Calculated properties

r2SCAN+D3(BJ) gives C6N4 [P2_1/c] a lowest q = 0 optical phonon frequency ν_opt (minus sign if imaginary) of 40.76 cm-1. DFT-r2SCAN gives Ca5Si4 [C2/m] a bulk modulus of 48 GPa. r2SCAN+rVV10 gives C18H36N8O8S2 [P-1] an elastic constant C44 of 30.0 GPa, an elastic constant C55 of 20.0 GPa, an elastic constant C66 of 16.4 GPa, an elastic constant C14 of -8.3 GPa, an elastic constant C15 of -15.9 GPa and an elastic constant C16 of 0.0 GPa. r2SCAN+rVV10 gives Bi2SeS2 [R-3m] an average self-force constant of Bi of 92 N/m, an average self-force constant of Se of 70 N/m and an average self-force constant of S of 77 N/m. DFT-r2SCAN predicts that VIr2Zn2 [Cmmm] has a Weiss temperature θ_W of 234 K. DFT-HSE06 predicts that Ag3(HSeO4)(SeO4) [Cc] has a computed bandgap energy of 2.7 eV. DFT-HSE06 predicts that C on S's site next to Ta on W's site in 2H-WS2 [P63/mmc] has a pairing energy (Fermi energy at the valence band edge, positive if bound) of -0.21 eV, a pairing energy (Fermi energy at mid-gap, positive if bound) of -0.44 eV, a pairing energy (Fermi energy at the conduction band edge, positive if bound) of -0.89 eV and a pairing energy (neutral defects, positive if bound) of -0.21 eV. DFT-r2SCAN predicts that C15 NbCr2 [Fd-3m] (+0.8% uniaxial strain along [001]) (remark: without LO-TO splitting) has a highest phonon wavenumber at q = 0 (without LO–TO splitting) of 407 cm-1. r2SCAN+U predicts that Sr3FeRhO6 [R-3c] (at 600 K) has a cubic anharmonicity of the forces at classical thermal amplitudes as a percentage of the harmonic term of 21, a 4ph percentage of the scattering rate of heat-carrying modes of 11 and a Wigner coherence term as a percentage of total κ_L of 23. r2SCAN+U+rVV10 predicts that Tl2ZnMnBr6 [I4] has an electron density-of-states effective mass of 0.45 m_e, a conduction band effective density of states N_c at 300 K of 7.6e+18 per cm³, a separation between the lowest conduction band and the next one of the same spin of 0.61 eV, a hole effective mass m_h* of 2.4 m_e, a hole density-of-states effective mass of 2.7 m_e and an effective DOS N_v (T = 300 K) of 1.1e+20 per cm³. DFT-r2SCAN gives ScHfSn4 [Amm2] a resistivity–mean free path product along the worst axis of 36.2 ×10⁻¹⁶ Ω m². DFT-r2SCAN predicts that Tm2Ni12P7 [P-6] has a N_5d(E_F) of Tm in states/(eV·Tm atom) of 0.39, a N_3d(E_F) of Ni in states/(eV·Ni atom) of 0.55 and a N_3p(E_F) of P in states/(eV·P atom) of 0.28. PET-OMat-S (machine-learned potential) predicts that ordered Hf0.25Zr0.75O2 [I-42m] (-0.75% biaxial strain in the (100) plane) has an E_strain of 1.512 meV/atom and a ⟨σ_∥⟩ (tension positive) of -2.873 GPa. r2SCAN+rVV10 gives the Fd-3m YNi2(100)/P6_3/mmc Mg(10-10) interface, coincidence cell 4 a work per unit area to separate the interface into two free surfaces of 2.27 J m⁻², a shortest interatomic distance across the interface of 2.51 angstrom and a contact potential V_c of 0.395 eV. DFT-r2SCAN gives a (111) slab of Mn3PtN antiperovskite (terminated by a half-occupied layer of N, with Mn3Pt beneath) a mean surface energy γ of 1.80 J m⁻² and an average of the principal surface stresses (mean of both faces, tension positive) of 1.0 N/m. DFT-r2SCAN gives a (001) slab of Sc5Si2Te2 [Cmce] (10.8 Å film) a work function Φ of 2.8 eV. r2SCAN+U predicts that CrVMoO7 [P-1] (at 600 K) has a 90% quantile of the κ_L-weighted phonon frequency distribution for a 100 nm grain size of 458 cm-1. HSE12s gives ordered Hf0.5Zr0.5TiP [I4mm] a computed bandgap energy of 0.0 eV. DFT-r2SCAN predicts that V6Ru5Ir [P2/m] has a volume per atom of 13 A^3/atom. r2SCAN+U gives Cu3MgNi4O12 [Im-3] an E_f of -1.0 eV per atom. DFT-r2SCAN gives HfZrTiNi3PdAs4 [Pm] an EFG tensor eigenvalue V_zz for Hf of 12.6 ×10²¹ V/m², an EFG asymmetry (Hf) of 0.87, an unsigned quadrupole coupling constant (QCC) of Hf of 1024 MHz, a highest NQR transition frequency for Hf of 202 MHz, an EFG tensor eigenvalue V_zz for Zr of -3.81 ×10²¹ V/m² and an EFG asymmetry (Zr) of 0.35. LDA (VWN) predicts that VS2 [R-3m] has a magnetization M of 0.0 μB/atom. r2SCAN+rVV10 predicts that NdPdBi [F-43m] has a modulus of elasticity in shear of 41.4 GPa, a Young's modulus (Y) of 107 GPa, a lateral contraction ratio ν of 0.29, a crystallographic density D_x of 9.77 g/cc, a bulk modulus B of 85.5 GPa and an elastic anisotropy (universal index) of 0.03. DFT-r2SCAN gives B33 HfPt a mean linear expansion coefficient α at 1000 K of 8.3 ppm/K. DFT-r2SCAN gives MgLaLuSiO6 [R3] a lowest q = 0 optical phonon frequency ν_opt (minus sign if imaginary) of 111.7 cm-1, an orientationally averaged electronic relative permittivity ε_r,∞ of 4.064, an orientationally averaged refractive index in the long-wavelength limit of 2.016 and an extraordinary minus ordinary refractive index of -0.029. DFT-PBEsol predicts that SnGeMnTe4 [Cm] has a mixing energy relative to Sn2MnTe4 and Ge2MnTe4 in the C2/m structure of 6.011 meV/atom, a Poisson's ratio (Voigt–Reuss–Hill average) of 0.357, a longitudinal sound velocity v_l (polycrystalline) of 2.860 km/s, a polycrystalline transverse sound velocity of 1.348 km/s and a Debye temperature derived from elastic moduli of 149.8 K. DFT-r2SCAN predicts that Ca2Rh5InGe2 [P4/mbm] has an EFG tensor eigenvalue V_zz for Ca of -1.91 ×10²¹ V/m², an EFG asymmetry (Ca) of 0.80, an unsigned quadrupole coupling constant (QCC) of Ca of 1.88 MHz, a highest NQR transition frequency for Ca of 0.376 MHz, an EFG tensor eigenvalue V_zz for In of 4.87 ×10²¹ V/m² and an EFG asymmetry (In) of 0.00. DFT-r2SCAN predicts that CuAuSi [F-43m] has a Bader volume averaged over Cu sites of 12.8 Å3, a Bader volume averaged over Au sites of 22.3 Å3 and a Bader volume averaged over Si sites of 12.2 Å3. r2SCAN+rVV10 gives Sc2TeS2 [P-3m1] a BTE-calculated LTC along the a axis at 300 K using r2SCAN of 8.12 W/m-K, a κ_lat,b (300 K, BTE, r2SCAN) of 8.12 W/m-K, a c-axis lattice thermal conductivity at 300 K from the Boltzmann transport equation with r2SCAN of 1.76 W/m-K, a mean free path above which phonons carry half of the heat at 300 K (Boltzmann transport, r²SCAN) of 29.0 nm, a r2SCAN-BTE orientationally averaged lattice thermal conductivity at 300 K in the isotopically pure limit of 6.09 W/m-K and a four-phonon contribution to the total scattering rate of heat-carrying phonons at 300 K (BTE, r2SCAN) of 10.0 %. HSE06 + spin-orbit coupling gives negative charge carriers (e⁻) in Cu3POSe3 [Cm] a thermopower S with 1e+18 carriers/cm³ at 300 K of -336 uV/K, a thermopower S with 1e+19 carriers/cm³ at 300 K of -157 uV/K, a thermopower S with 1e+20 carriers/cm³ at 300 K of -83 uV/K and a thermopower S with 1e+21 carriers/cm³ at 300 K of -39 uV/K. DFT-r2SCAN predicts that Sc6As2PTe3 [C2/m] has an E_f of -1.5 eV per atom. DFT-r2SCAN gives BaAu2O2 [I41/amd] an EFG tensor eigenvalue V_zz for Ba of -13.2 ×10²¹ V/m², an EFG asymmetry (Ba) of 0.00, an unsigned quadrupole coupling constant (QCC) of Ba of 75.6 MHz, a highest NQR transition frequency for Ba of 37.8 MHz, an EFG tensor eigenvalue V_zz for O of -8.51 ×10²¹ V/m² and an EFG asymmetry (O) of 0.25.